Computed values

Task: estimate the r2SCAN result for tetragonal Al1 Au4 Ti3 (I4/mmm).
Answer: unscreened Drude plasma frequency ħω_p 3.77 eV, lowest unscreened intraband plasma energy over electric-field directions 1.50 eV, energy of the lowest plasmon mode 12.24 eV, −ε$_{1}$/ε$_{2}$ at 633 nm 0.12, absorptance averaged over the solar spectrum in the opaque limit 45 % and visible light transmittance of a 10 nm film 30 %

Q: What does r2SCAN give for orthorhombic C2 Ge1 Ta4 (Cmcm)?
A: The unscreened Drude plasma frequency ħω_p is 3.30 eV, the lowest unscreened intraband plasma energy over electric-field directions is 2.93 eV, the energy of the lowest plasmon mode is 22.02 eV, the absorptance averaged over the solar spectrum in the opaque limit is 41 %, the visible light transmittance of a 10 nm film is 19 % and the spectral extent of optical hyperbolicity is 0.00 eV.

Task: estimate the r2SCAN result for monoclinic Au1 Ca3 Sr1 (P2$_{1}$/m).
Answer: unscreened Drude plasma frequency ħω_p 2.72 eV, lowest unscreened intraband plasma energy over electric-field directions 2.37 eV, energy of the lowest plasmon mode 4.23 eV, spectral width of the transmission window above the plasmon 0.00 eV, −ε$_{1}$/ε$_{2}$ at 633 nm 1.4 and absorptance averaged over the solar spectrum in the opaque limit 31 %

Task: estimate the r2SCAN result for tetragonal Au4 Ba2 Ga1 In2 (I4/mmm).
Answer: unscreened Drude plasma frequency ħω_p 5.04 eV, lowest unscreened intraband plasma energy over electric-field directions 4.93 eV, energy of the lowest plasmon mode 10.51 eV, −ε$_{1}$/ε$_{2}$ at 633 nm 0.76, absorptance averaged over the solar spectrum in the opaque limit 33 % and visible light transmittance of a 10 nm film 39 %

Q: What does r2SCAN give for rhombohedral Ge2 Mg2 Sr1 Zn2 (R$\bar{3}$m)?
A: The unscreened Drude plasma frequency ħω_p is 3.60 eV, the lowest unscreened intraband plasma energy over electric-field directions is 2.65 eV, the energy of the lowest plasmon mode is 12.71 eV, the interband absorption onset energy is 0.55 eV, the absorptance averaged over the solar spectrum in the opaque limit is 47 % and the visible light transmittance of a 10 nm film is 20 %.

Task: estimate the r2SCAN result for tetragonal La1 Sn6 Y1 (P4/mmm).
Answer: unscreened Drude plasma frequency ħω_p 6.88 eV, energy of the lowest plasmon mode 13.57 eV, −ε$_{1}$/ε$_{2}$ at 633 nm 0.71, absorptance averaged over the solar spectrum in the opaque limit 24 %, visible light transmittance of a 10 nm film 18 % and spectral extent of optical hyperbolicity 0.00 eV

Task: estimate the r2SCAN result for orthorhombic C5 La4 (Pbam).
Answer: unscreened Drude plasma frequency ħω_p 2.69 eV, lowest unscreened intraband plasma energy over electric-field directions 2.21 eV, energy of the lowest plasmon mode 10.91 eV, absorptance averaged over the solar spectrum in the opaque limit 58 %, visible light transmittance of a 10 nm film 49 % and spectral extent of optical hyperbolicity 0.00 eV

Q: What does r2SCAN give for orthorhombic Ca2 Ga3 (Fdd2)?
A: The unscreened Drude plasma frequency ħω_p is 3.23 eV, the lowest unscreened intraband plasma energy over electric-field directions is 2.77 eV, the energy of the lowest plasmon mode is 12.57 eV, the −ε$_{1}$/ε$_{2}$ at 633 nm is 0.33, the absorptance averaged over the solar spectrum in the opaque limit is 38 % and the visible light transmittance of a 10 nm film is 22 %.

Task: estimate the r2SCAN result for monoclinic Hf3 Mg1 N6 Zr2 (C2/m).
Answer: unscreened Drude plasma frequency ħω_p 4.28 eV, lowest unscreened intraband plasma energy over electric-field directions 3.37 eV, energy of the lowest plasmon mode 2.82 eV, spectral width of the transmission window above the plasmon 0.00 eV, −ε$_{1}$/ε$_{2}$ at 633 nm 1.6 and absorptance averaged over the solar spectrum in the opaque limit 32 %

Q: What does r2SCAN give for Mg4Pd2InGa (P-6m2)?
A: The unscreened Drude plasma frequency ħω_p is 6.02 eV, the lowest unscreened intraband plasma energy over electric-field directions is 4.26 eV, the energy of the lowest plasmon mode is 13.20 eV, the −ε$_{1}$/ε$_{2}$ at 633 nm is 0.25, the absorptance averaged over the solar spectrum in the opaque limit is 35 % and the visible light transmittance of a 10 nm film is 26 %.

Task: estimate the r2SCAN result for hexagonal Ni1 Sc6 Si2 (P$\bar{6}$2m).
Answer: unscreened Drude plasma frequency ħω_p 2.35 eV, lowest unscreened intraband plasma energy over electric-field directions 1.30 eV, energy of the lowest plasmon mode 14.75 eV, absorptance averaged over the solar spectrum in the opaque limit 49 %, visible light transmittance of a 10 nm film 30 % and spectral extent of optical hyperbolicity 0.00 eV

Task: estimate the r2SCAN result for orthorhombic Ge1 Ir1 (Pnma).
Answer: unscreened Drude plasma frequency ħω_p 5.06 eV, lowest unscreened intraband plasma energy over electric-field directions 3.62 eV, energy of the lowest plasmon mode 21.42 eV, absorptance averaged over the solar spectrum in the opaque limit 51 %, visible light transmittance of a 10 nm film 30 % and spectral extent of optical hyperbolicity 0.04 eV

Q: What does r2SCAN+rVV10 give for tetragonal Ag2 Al1 Se4 Zn1 (I$\bar{4}$)?
A: The unscreened Drude plasma frequency ħω_p is 2.03 eV, the lowest unscreened intraband plasma energy over electric-field directions is 1.93 eV, the energy of the lowest plasmon mode is 15.38 eV, the absorptance averaged over the solar spectrum in the opaque limit is 77 %, the visible light transmittance of a 10 nm film is 88 % and the spectral extent of optical hyperbolicity is 0.00 eV.

Q: What does r2SCAN give for PdAu6Zn2 (C2/m)?
A: The unscreened Drude plasma frequency ħω_p is 6.83 eV, the lowest unscreened intraband plasma energy over electric-field directions is 6.25 eV, the −ε$_{1}$/ε$_{2}$ at 633 nm is 1.6, the absorptance averaged over the solar spectrum in the opaque limit is 25 %, the visible light transmittance of a 10 nm film is 40 % and the spectral extent of optical hyperbolicity is 0.00 eV.

Q: What does r2SCAN give for rhombohedral B2 Ni7 Y3 (R$\bar{3}$m)?
A: The unscreened Drude plasma frequency ħω_p is 3.11 eV, the lowest unscreened intraband plasma energy over electric-field directions is 2.85 eV, the energy of the lowest plasmon mode is 10.64 eV, the −ε$_{1}$/ε$_{2}$ at 633 nm is 0.13, the absorptance averaged over the solar spectrum in the opaque limit is 41 % and the visible light transmittance of a 10 nm film is 24 %.

Q: What does r2SCAN give for YCuAsO (P4/nmm)?
A: The unscreened Drude plasma frequency ħω_p is 3.59 eV, the lowest unscreened intraband plasma energy over electric-field directions is 1.48 eV, the energy of the lowest plasmon mode is 1.78 eV, the spectral width of the transmission window above the plasmon is 0.42 eV, the absorptance averaged over the solar spectrum in the opaque limit is 57 % and the visible light transmittance of a 10 nm film is 71 %.

Task: estimate the r2SCAN result for ScZrCr4 (I-4m2).
Answer: unscreened Drude plasma frequency ħω_p 2.54 eV, lowest unscreened intraband plasma energy over electric-field directions 2.15 eV, energy of the lowest plasmon mode 11.17 eV, absorptance averaged over the solar spectrum in the opaque limit 45 %, visible light transmittance of a 10 nm film 23 % and spectral extent of optical hyperbolicity 0.00 eV

Q: What does r2SCAN give for rhombohedral Au1 Ir2 Y4 (R$\bar{3}$m)?
A: The unscreened Drude plasma frequency ħω_p is 4.25 eV, the lowest unscreened intraband plasma energy over electric-field directions is 4.02 eV, the energy of the lowest plasmon mode is 11.69 eV, the −ε$_{1}$/ε$_{2}$ at 633 nm is 0.02, the absorptance averaged over the solar spectrum in the opaque limit is 47 % and the visible light transmittance of a 10 nm film is 34 %.

Q: What does r2SCAN give for rhombohedral Cd2 Li4 Sn1 (R$\bar{3}$m)?
A: The unscreened Drude plasma frequency ħω_p is 5.02 eV, the lowest unscreened intraband plasma energy over electric-field directions is 3.85 eV, the energy of the lowest plasmon mode is 10.78 eV, the −ε$_{1}$/ε$_{2}$ at 633 nm is 0.58, the absorptance averaged over the solar spectrum in the opaque limit is 40 % and the visible light transmittance of a 10 nm film is 42 %.

Task: estimate the r2SCAN result for orthorhombic Ag2 Ca5 Cu1 (Pbam).
Answer: unscreened Drude plasma frequency ħω_p 3.22 eV, lowest unscreened intraband plasma energy over electric-field directions 2.93 eV, energy of the lowest plasmon mode 10.00 eV, −ε$_{1}$/ε$_{2}$ at 633 nm 1.6, absorptance averaged over the solar spectrum in the opaque limit 27 % and visible light transmittance of a 10 nm film 51 %

Q: What does r2SCAN give for Mg3Ir4Al7 (C2/m)?
A: The unscreened Drude plasma frequency ħω_p is 3.75 eV, the lowest unscreened intraband plasma energy over electric-field directions is 2.29 eV, the energy of the lowest plasmon mode is 17.58 eV, the −ε$_{1}$/ε$_{2}$ at 633 nm is 0.10, the absorptance averaged over the solar spectrum in the opaque limit is 45 % and the visible light transmittance of a 10 nm film is 38 %.

Q: What does r2SCAN give for tetragonal Ag3 Al1 Ca2 Sn4 (P$\bar{4}$m2)?
A: The unscreened Drude plasma frequency ħω_p is 4.66 eV, the lowest unscreened intraband plasma energy over electric-field directions is 1.33 eV, the energy of the lowest plasmon mode is 12.24 eV, the absorptance averaged over the solar spectrum in the opaque limit is 43 %, the visible light transmittance of a 10 nm film is 21 % and the spectral extent of optical hyperbolicity is 0.76 eV.

Task: estimate the r2SCAN result for cubic Rh2 Sn1 Zn1 (Fm$\bar{3}$m).
Answer: unscreened Drude plasma frequency ħω_p 5.10 eV, energy of the lowest plasmon mode 18.33 eV, absorptance averaged over the solar spectrum in the opaque limit 47 %, visible light transmittance of a 10 nm film 28 % and mean imaginary dielectric constant ε₂ due to interband transitions at wavelengths of 800 to 2500 nm 18

Task: estimate the r2SCAN result for cubic Ge1 Hf1 (Fm$\bar{3}$m).
Answer: unscreened Drude plasma frequency ħω_p 3.27 eV, energy of the lowest plasmon mode 18.43 eV, absorptance averaged over the solar spectrum in the opaque limit 48 %, visible light transmittance of a 10 nm film 25 % and mean imaginary dielectric constant ε₂ due to interband transitions at wavelengths of 800 to 2500 nm 28